Computed values

vanadium tungsten boride VW4B3 in I4/mcm, No. 140, substrate: TiN(001)
functional: r2SCAN
strain at the best simple match to TiN(001): 3.2 %
strain at the best match to TiN(001) that keeps its symmetry: 3.2 %
strain at the best simple match to TiN(001) that keeps its symmetry: 3.2 %
smallest cell that fits TiN(001) within 2%: 224 Å²